Computed values

Task: estimate the PBE result for LiUCu₂P₂ [P3̄m1].
Answer: enthalpy of formation -0.59 eV/atom

Q: What does r²SCAN give for YNi2Si2 [I4/mmm]?
A: The enthalpy of formation is -0.87 eV/atom.

Task: estimate the PBEsol result for alpha-NiS (-2.4% uniaxial deformation along [11̄00]).
Answer: mean strain normal to the load axis 1.029 %

Task: estimate the r2SCAN+rVV10 result for Cs2HgPb [P63/mmc].
Answer: net magnetic moment μ 0.00 μB/atom

Task: estimate the r²SCAN result for MgPd2Al [Fm-3m].
Answer: bandwidth of hyperbolic dispersion 0.00 eV, chroma in the L*a*b* color space 31, lightness L* 83, a* (redness/greenness) 4, b* component in CIE L*a*b* color space 30 and minimum plasma frequency over polarization directions 8.26 eV

Task: estimate the r²SCAN result for Cs₂RbAlF₆ [Fm3̄m].
Answer: density 4.44 g/cm^3, formation energy ΔEcp relative to the most competing phases -26 meV atom⁻¹ and E_coh 4.54 eV/atom

Task: estimate the r2SCAN+rVV10 result for CaSb2O4 [I4/mmm].
Answer: enthalpy of formation -2.03 eV/atom

Q: What does r2SCAN+D4 give for PHCl₂ [P1̄]?
A: The density is 1.93 g/cm^3 and the formation energy ΔEcp relative to the most competing phases is 59 meV atom⁻¹.

Task: estimate the r²SCAN result for Gd₄Ni₃Os₃Ga₂ [C2/m].
Answer: net magnetic moment μ 2.40 μB/atom

Task: estimate the r2SCAN+rVV10 result for double perovskite Sr2AlTaO6 [Fm-3m].
Answer: electron effective mass for density of states calculations 2.53 m₀, electron effective mass in the lightest direction 0.98 m₀, m*e along the heaviest axis 0.98 m₀, energy of the next band above the CBM at the same k-point, relative to the CBM 0.00 eV, DOS effective mass md* for holes 5.05 m₀ and minimum eigenvalue of the hole effective-mass tensor 1.78 m₀

Q: What does r2SCAN+D3(BJ) give for Al3PSb2 [I-4m2] (remark: doubtful: it includes the strain energy of another functional's geometry)?
A: The enthalpy of formation is -0.32 eV/atom.

Q: What does PBEsol give for ordered Mg₀.₅Zn₀.₅O [P4̄m2] (-2% isotropic strain within the (100) plane)?
A: The average volume per atom is 11.6 Å³ per atom.